Simulation summary

PBEsol+DMFT run on Ir2Ni (I4/mmm, no. 139) finished: electronic specific-heat coefficient γ = 8.883 mJ/(mol K²)
PBEsol+DMFT run on CoCu6 (R-3m, no. 166) finished: electronic specific-heat coefficient γ = 32.830 mJ/(mol K²)
PBEsol+DMFT run on Ru2Co3Ga (Cmmm) finished: electronic specific-heat coefficient γ = 51.984 mJ/(mol K²)
PBEsol+DMFT run on CrIr(101) surface (P4/mmm, no. 123), 4.3 Å thick layer finished: electronic specific-heat coefficient γ = 5.416 mJ/(mol K²)
PBEsol+DMFT run on MgRuIrAl (F-43m, no. 216) finished: electronic specific-heat coefficient γ = 9.980 mJ/(mol K²)
PBEsol+DMFT run on NbSn2SSe5 (P3m1, no. 156) finished: electronic specific-heat coefficient γ = 8.919 mJ/(mol K²)
PBEsol+DMFT run on SrCaNi2Si2 (P4mm, no. 99) finished: electronic specific-heat coefficient γ = 12.030 mJ/(mol K²)
PBEsol+DMFT run on V3WFe2 (P4/mmm, no. 123), using the Ta3WFe2 cell parameters finished: electronic specific-heat coefficient γ = 42.108 mJ/(mol K²)
PBEsol+DMFT run on ZrTiSn2Se2 (P4mm, no. 99), at 4 GPa finished: electronic specific-heat coefficient γ = 6.396 mJ/(mol K²)
PBEsol+DMFT run on NiVSb2 (P63/mmc) finished: electronic specific-heat coefficient γ = 13.220 mJ/(mol K²)
PBEsol+DMFT run on V2O3 (C2/m, no. 12) finished: electronic specific-heat coefficient γ = 55.45 mJ/(mol K²)
PBEsol+DMFT run on Ca2Ni3As (R-3m, no. 166), +3.6% [0001]/[11-20] shear strain finished: electronic specific-heat coefficient γ = 9.222 mJ/(mol K²)
PBEsol+DMFT run on VRh2Ga (I4/mmm, no. 139) finished: electronic specific-heat coefficient γ = 12.896 mJ/(mol K²)
PBEsol+DMFT run on Ni6InSb (P-6m2, no. 187) finished: electronic specific-heat coefficient γ = 15.832 mJ/(mol K²)
PBEsol+DMFT run on Ta2VSnSe8 (P3m1, no. 156), -3% strain along the [11-20] axis, no transverse cell relaxation finished: electronic specific-heat coefficient γ = 23.66 mJ/(mol K²)
PBEsol+DMFT run on Ru3Cu4Co (Amm2, no. 38) finished: electronic specific-heat coefficient γ = 27.080 mJ/(mol K²)
PBEsol+DMFT run on B11 TiAu(100) surface (P4/nmm, no. 129), 5.0 Å thick layer finished: electronic specific-heat coefficient γ = 12.160 mJ/(mol K²)
PBEsol+DMFT run on Sc3NiGa3Ge2(10-10) surface (P-62m, no. 189), 5.7 Å thick layer finished: electronic specific-heat coefficient γ = 7.047 mJ/(mol K²)
PBEsol+DMFT run on MoN (P63/mmc, no. 194) finished: electronic specific-heat coefficient γ = 1.858 mJ/(mol K²)
PBEsol+DMFT run on MoOBr2I2 (C2/m, no. 12), (001) plane strained biaxially by +0.75% finished: electronic specific-heat coefficient γ = 4.230 mJ/(mol K²)
PBEsol+DMFT run on Hf3Zr3PdSb2 (P-62m, no. 189), (0001) plane strained biaxially by +3% finished: electronic specific-heat coefficient γ = 11.430 mJ/(mol K²)
PBEsol+DMFT run on ZrV2CN2 (Imm2, no. 44) finished: electronic specific-heat coefficient γ = 12.468 mJ/(mol K²)
PBEsol+DMFT run on Pd3Se2 (R32), (0001) surface, 5.2 Å film finished: electronic specific-heat coefficient γ = 13.350 mJ/(mol K²)
PBEsol+DMFT run on ZnNi3 (I4/mmm, no. 139), using the NbNi3 cell parameters finished: electronic specific-heat coefficient γ = 33.544 mJ/(mol K²)